With PBEsol, we obtain for NaGaSi<sub>2</sub>Te<sub>6</sub> (I4/mcm) a conventional cell volume (Z = 4) of 1286 Å³ and a volume per atom of 32.16 Å³.

With r2SCAN, we obtain for Na<sub>2</sub>AuSn (F-43m) a conventional cell volume (16 atoms) of 337.7 Å³ and a volume per atom of 21.10 Å³.